Calculated properties

We ran Boltzmann equation in r²SCAN, with Tl's mass set to 114.8 on K2Na3TlO4 [Pmc2_1, orthorhombic] (temperature: 300, mass of: Tl, mass: 114.8) and found that its directionally averaged κL at 300 K from the r2SCAN phonon BTE with one element's mass altered is 1.15 W/(m K), its maximum directional κL at 300 K from the r2SCAN phonon Boltzmann transport equation with one element's mass modified is 1.37 W/(m K), its minimum over directions of the lattice thermal conductivity κl at 300 K from r2SCAN Boltzmann transport with mass substitution on one element is 0.95 W/(m K), its r2SCAN-BTE phonon thermal conductivity anisotropy factor (highest/lowest direction) at 300 K after changing the atomic mass of one element is 1.44, its κ_lat (avg., isotopically pure, 300 K, r2SCAN-BTE, mass of one element modified) is 1.16 W/(m K) and its mean phonon Γ/ω at 300 K (r2SCAN BTE, atomic mass of one species altered) is 4.7 %.